| Compound | Symmetry | Functional | Result |
|---|---|---|---|
| Ta3CoN | P-1 | DFT (r2SCAN) | mean Bader basin volume V_Bader of Ta 14.2 Å3; mean Bader basin volume V_Bader of Co 15.3 Å3; mean Bader basin volume V_Bader of N 10.1 Å3 |
| Y4SiSe3 | Pm-3m | DFT (r2SCAN) | mean Bader basin volume V_Bader of Y 16.1 Å3; mean Bader basin volume V_Bader of Si 35.1 Å3; mean Bader basin volume V_Bader of Se 31.5 Å3 |
| Mg3Pd3Sn | Cmmm | DFT (r2SCAN) | mean Bader basin volume V_Bader of Mg 6.7 Å3; mean Bader basin volume V_Bader of Pd 27.1 Å3; mean Bader basin volume V_Bader of Sn 25.5 Å3 |
| CsPSeS2 | Immm | r²SCAN+rVV10 | mean Bader basin volume V_Bader of Cs 36.1 Å3; mean Bader basin volume V_Bader of P 11.9 Å3; mean Bader basin volume V_Bader of Se 32.1 Å3; mean Bader basin volume V_Bader of S 35.0 Å3 |